Computed values

barium silver tin fluoride BaAg2SnF8 (P2/m)
functional: r²SCAN shifted to the HSE06 gap
refractive index at long wavelengths: 1.56
electronic permittivity: 2.44
refractive index at 589 nm: 1.58
birefringence at long wavelengths: 0.017
birefringence at 589 nm: 0.017
Abbe number: 55

BaAsF5 (P-1)
functional: r²SCAN shifted to the HSE06 gap
refractive index at long wavelengths: 1.59
electronic permittivity: 2.52
refractive index at 589 nm: 1.60
birefringence at long wavelengths: 0.072
birefringence at 589 nm: 0.077
Abbe number: 57